Calculated properties

With r²SCAN, we obtain for rhombohedral GeMgO$_3$ (R3) a unit-cell volume (hexagonal axes) of 570.7 Å³ and a number of formula units Z of 12.